Simulation summary

Compound & Space group & Case & Method & Remark & Result \\
\hline
cubic Ir2 Sb1 & No. 225 & - & DFT (PBEsol) & - & mean atomic volume 18.0 Å³/atom \\
tetragonal Hf3 O8 Zr1 & No. 121 & neutral missing oxygen atom (VO) (4-fold site), 24-atom cell, chemical potentials of the pure elements & r2SCAN meta-GGA & doubtful: it includes the strain energy of another functional's geometry & formation energy 6.62 eV \\